| Crystal | Space group | Method | Theoretical E_g (direct) [eV] | Theoretical band gap including spin-orbit coupling [eV] | Theoretical direct gap E_g,dir with spin-orbit coupling included [eV] |
|---|---|---|---|---|---|
| Rb3KAu6S5 | P31m, trigonal | hybrid DFT (HSE06) | 2.97 | 2.84 | 2.88 |